Calculations on Cs2(SH)I in P2_1/m with r2SCAN+rVV10 shifted to the HSE06 gap yield a RI (long-wavelength limit) of 1.82, a high-frequency dielectric constant of 3.30, a RI at 589 nm of 1.86, a static electronic birefringence of 0.035, a 589 nm birefringence of 0.036 and an Abbe number (νd) of 29. Calculations on positive charge carriers (holes) in K3Ag3As2 in R-3m with HSE06 + spin-orbit coupling yield a highest power factor normalised by the relaxation time at 300 K of 14 ×10¹⁰ W/(m K² s), a highest power factor normalised by the relaxation time at 600 K of 34 ×10¹⁰ W/(m K² s) and a highest power factor normalised by the relaxation time at 900 K of 49 ×10¹⁰ W/(m K² s). With r2SCAN + spin-orbit coupling, we obtain for Cu2HgSnTe2S2 in Fmm2 (remark: The undoped crystal's own electrons and holes change the coefficient by 10 μV/K or more up to 10²⁰ per cm³ at 300 K, up to 10²⁰ at 600 K and up to 10²¹ at 900 K, and the second set's often at heavier doping and lower temperature too. Those values, of which some even have their sign reversed, hang on the overlap, and on giving electrons and holes the same relaxation time. r2SCAN can close a real gap. HSE06 gives these bands a gap of 0.23 eV) a Sc (undoped, 300 K) of 12 μV K⁻¹, a Sc (undoped, 600 K) of -10 μV K⁻¹ and a Sc (undoped, 900 K) of -33 μV K⁻¹. Calculations on Al5As4Sb in I-4m2 with HSE06 yield a volume of 24 Å3/atom. With r²SCAN, we obtain for Y4AsSe3 in I4/mmm a σ_abs/V for a small spherical nanoparticle in water at λ = 400–700 nm of 29 μm²/μm³ and a σ_abs/V for a small spherical nanoparticle in water at λ = 700–1350 nm of 15 μm²/μm³. With r2SCAN+rVV10, we obtain for Mg2Ge(111) [Fm-3m] with a NbAs(103) [I4_1md] overlayer (remark: this method failed a lab check: work of separation) an ideal work of separation (W_sep) of 1.04 J m⁻². With HSE06, we obtain for the La3NiCu3 (100) surface in C2/m (10.0 Å thick film) (remark: doubtful: it includes the strain energy of another functional's geometry) a specific surface energy of 1.1 J m⁻². With r²SCAN, we obtain for Y4Ru3Pt in P4/mmm a heat of formation of -0.6 eV atom⁻¹. Calculations on Ca5Mg2In in Pbam with r²SCAN yield a Ca 3d contribution to N(EF) in states per eV per Ca atom of 0.66, an In 5s contribution to N(EF) in states per eV per In atom of 0.021 and an In 5p contribution to N(EF) in states per eV per In atom of 0.66. Calculations on Ba2CuCoN2 in Pbcm with r²SCAN yield a volume of 20 Å3/atom. With r²SCAN, we obtain for Tl3DySc2S6 in C2/m an electron mass 21° off the [101] direction of 0.83 mₑ, an electron mass 12° off the [10−1] direction of 0.88 mₑ and a me*[010] of 1.0 mₑ. Calculations on TlBiO2 in C2/c with r2SCAN+rVV10 yield a mh* along b of 1.2 mₑ, a hole eff. mass (15° from bc-plane normal) of 1.2 mₑ and a hole effective mass at 15° from the c axis of 1.9 mₑ. Calculations on Ba3EuIr2O9 in C2/c with r²SCAN yield a Fermi-level density of states of 0.26 per eV per atom. Calculations on KMgCoCl5 in C2/c with r2SCAN+U+rVV10 yield a heat of formation of -1.8 eV atom⁻¹. Calculations on Sr3Ag2Sn in Cmmm with r²SCAN yield a ρλ figure of merit along the worst transport axis of 42.4 ×10⁻¹⁶ Ω m². With r2SCAN+rVV10, we obtain for In(101) on Ca-ended CaZrO3(010) (orthorhombic perovskite structure) (remark: this method failed a lab check: a work of adhesion's change between two substrates) a separation work of 0.74 J m⁻², a work of adhesion (lesser of the work of separation and twice the metal surface energy) of 0.74 J m⁻² and a θc of 65 deg.